First-principles data

NbCoIrAl in F4̄3m, cubic
functional: r2SCAN meta-GGA
shortest Co–Al bond length: 2.65 Å
shortest Nb–Ir bond length: 2.65 Å

Ti2V3Ru in R-3m
functional: r2SCAN meta-GGA
shortest V–Ru bond length: 2.49 Å
shortest Ti–V bond length: 2.91 Å

Ba₂Zn₂Ga₂Cr₇Sn₂O₂₂ in P3̄m1, trigonal
functional: r²SCAN+U
shortest Ga–O bond length: 1.83 Å
shortest Cr–O bond length: 1.95 Å
shortest Zn–O bond length: 1.96 Å
shortest Sn–O bond length: 2.07 Å
shortest Ba–O bond length: 2.90 Å

MgZrPt₂Bi₂ in I4̄2d, tetragonal
functional: r2SCAN meta-GGA
shortest Zr–Pt bond length: 2.75 Å
shortest Pt–Bi bond length: 2.81 Å
shortest Mg–Pt bond length: 2.87 Å